Simulation summary

Formula, Symmetry, System, Method, "Sommerfeld coefficient γ in r2SCAN, with any correction for spin-orbit coupling [mJ/(mol K²)]"
BaMg10Ag2, No. 69, -, r2SCAN with the coupling to phonons, 22.75
CuBe4, No. 87, spin-orbit: if heavy, r2SCAN with the coupling to phonons, 3.10
Zr6CO2, P-31m, -, r2SCAN with the coupling to phonons, 38.91